Simulation summary

Formula; Space group; Method; Remark; Result
Sn₃Si₆C; Imm2, orthorhombic; PBEsol; -; "cell volume 430.6 Å³; number of atoms in the cell 20"
ordered Ge₀.₅Sn₀.₅O₂; Cmmm, orthorhombic; PBE; -; "cell volume 133.9 Å³; number of atoms in the cell 12"
VOF₃; Cmc2₁, orthorhombic; PET-OMAD-S+D3(BJ) (machine-learned potential); doubtful: it relaxed to a cell whose proportions differ from the given one's by over 8%; "cell volume (Z = 4) 253.8 Å³; volume per atom 12.69 Å³"
Zr2TaNbO8F2; P2; OFR2; -; "unit cell volume 184.7 Å³; number of formula units Z 1"